compound & symmetry & functional & remark & result \\
\hline
AlIn$_3$Se$_{10}$ & P1 & rev-vdW-DF2 & - & volume of the unit cell 378.5 Å³; number of formula units Z 1 \\
GeSi$_2$ & I4$_1$/amd & hybrid DFT (HSE06) & - & volume of the unit cell (Z = 4) 251.3 Å³ \\
Cs$_3$STeTl & Pmn2$_1$ & DFT-PBE & - & volume of the unit cell 547.3 Å³; number of formula units Z 2 \\
Al$_2$Ga$_3$N$_5$ & Imm2 & DFT-PBEsol & - & volume of the unit cell 220.1 Å³; number of formula units Z 2 \\
IrO$_3$ & R$\bar{3}$c & DFT (r2SCAN) & - & volume of the unit cell (hexagonal axes, Z = 6) 255.4 Å³ \\
Cs2LiGaP2 & Ibam, no. 72 & r2SCAN+rVV10 & - & volume of the unit cell 640.6 Å³; number of formula units Z 4 \\
Pd & - & DFT-PBE & - & volume of the unit cell 61.32 Å³; number of atoms in the cell 4; volume per atom 15.33 Å³ \\
wurtzite InSb & P6$_3$mc & revPBE+D3(BJ) & - & volume of the unit cell (Z = 2) 138.8 Å³ \\
CuMgP & Pnma & r2SCAN+rVV10 & - & volume of the unit cell (Z = 4) 173.9 Å³; volume per atom 14.49 Å³ \\
Rb2CuNiCl6 & P-3m1 & DFT-PBEsol & doubtful & volume of the unit cell 235.8 Å³; number of atoms in the cell 10; volume per atom 23.58 Å³ \\
Cu$_2$PdY$_4$Zn & R$\bar{3}$m & SevenNet-l3i5 (machine-learned potential) & - & volume of the unit cell (hexagonal axes) 522.6 Å³; number of formula units Z 3 \\
Ba3Bi2ZrO9 & P3c1 & DFT (r2SCAN) & - & volume of the unit cell 480.0 Å³; number of formula units Z 2; volume per atom 16.00 Å³ \\
LiYSF2 & P4mm & DFT (r2SCAN) & - & volume of the unit cell (5 atoms) 77.35 Å³; volume per atom 15.47 Å³ \\
Hg2Cd3Se5 & R3m & Stillinger-Weber (force field) & - & volume of the unit cell (hexagonal axes) 836.1 Å³; number of formula units Z 3 \\
CuF$_3$Tl & I4/mcm & DFT (r2SCAN) & - & volume of the unit cell 287.8 Å³; number of formula units Z 4 \\
HfZr2 & P6/mmm & SOGGA & - & volume of the unit cell 65.13 Å³; number of atoms in the cell 3 \\
B2 BeNi & - & DFT-PBE & - & volume of the unit cell (2 atoms) 17.82 Å³ \\
RhTaTiW & P4mm & DFT (r2SCAN) & - & volume of the unit cell (4 atoms) 63.36 Å³ \\
CaAl2ZrO6 & R32 & MACE-MPA-0 (machine-learned potential) & - & volume of the unit cell (hexagonal axes, Z = 3) 303.5 Å³ \\
ilmenite-type GeMgO$_3$ & - & MACE-MPA-0+D3(BJ) (machine-learned potential) & - & volume of the unit cell (hexagonal axes) 295.9 Å³; number of atoms in the cell 30 \\
TiPdNiGa & F-43m & MACE-MPA-0 (machine-learned potential) & - & volume of the unit cell 225.3 Å³; number of formula units Z 4 \\
HfMg$_2$O$_6$Ti & R3 & MACE-MPA-0 (machine-learned potential) & - & volume of the unit cell (hexagonal axes) 336.4 Å³; number of formula units Z 3 \\
P$_2$Pt$_2$Sr & I4/mmm & DFT (r2SCAN) & - & volume of the unit cell 178.8 Å³; number of atoms in the cell 10; volume per atom 17.88 Å³ \\
BiGdSc & I4/mmm & DFT-PBE & - & volume of the unit cell (12 atoms) 337.6 Å³; volume per atom 28.13 Å³ \\